* Sn2In2Te5 in P-3m1: rVV10 (remark: without LO-TO splitting) maximum zone-center phonon frequency (no LO-TO splitting) 133 1/cm
* Sn3NO4F3 in R3: DFT-LDA (remark: doubtful: it includes the strain energy of another functional's geometry) ΔEf -1.6 eV atom⁻¹
* Sr2Al2O5 in Ima2, Cl incorporated on the O sublattice (Cl_O), 8c site (0.14, 0.05, 0.49), most favorable growth conditions for this defect: r2SCAN with HSE06 band edges formation energy in the +1 charge state with the Fermi level at the valence band maximum -0.33 eV, formation energy in the 0 charge state with the Fermi level at the valence band maximum 3.66 eV, formation energy in the -1 charge state with the Fermi level at the valence band maximum 7.83 eV
* MgNiF6 in R-3, evaluated at temperature T = 600 K: r2SCAN+U median mean free path of heat-carrying phonons 15 nm, median group velocity vg of the heat carriers 3.4 km/s, κ-weighted median phonon relaxation time 4.0 ps
* Ti3Nb2Ru3 in Cmmm: vdW-DF-cx density of states N(E) averaged over approximately EF ± 0.2 eV 0.727 states/eV per atom
* TaNb5C6 in C2/m: r2SCAN meta-GGA shortest Ta–C bond length 2.22 Å, shortest Nb–C bond length 2.24 Å
* Cd3Hg3Se5Te in P3m1: DFT (PBEsol) ΔEf -0.4 eV atom⁻¹
* CaSn2Sb in P4/mmm: r2SCAN meta-GGA lattice parameter a 4.641 Å, unit-cell parameter c 5.025 Å, density ρ 6.126 g/cm3, average nearest-neighbour interatomic distance 3.281 Å
* Ti3Ni12Zn in P4/mmm: r2SCAN meta-GGA orbital-resolved DOS at EF for Ti 3d (eV⁻¹ per Ti atom) 0.17, orbital-resolved DOS at EF for Ni 3d (eV⁻¹ per Ni atom) 0.35, orbital-resolved DOS at EF for Zn 3d (eV⁻¹ per Zn atom) 0.011
* SrRu2GeN in Cmcm: r2SCAN meta-GGA ħω_p (intraband, unscreened) 3.47 eV, smallest eigenvalue of the unscreened plasma frequency tensor 3.37 eV, lowest plasmon energy 15.45 eV, total solar absorptance of an opaque surface 45 %, daylight transmittance of a 10 nm film 21 %, hyperbolic bandwidth 0.00 eV
* Ba2MgAu3Al4 in P-4m2: r2SCAN meta-GGA modulus of the magnesium nuclear quadrupole coupling e²Qq/h 3.65 MHz, highest-frequency Mg NQR line 1.10 MHz
* CsRbB2Br8 in P-3: r2SCAN+SOC spin-splitting energy ΔE (VB) 0.00 meV, linear-in-k valence-band spin-splitting parameter 0.00 eV Å, conduction band spin-splitting energy 0.00 meV, spin-splitting coefficient α for conduction electrons 0.00 eV Å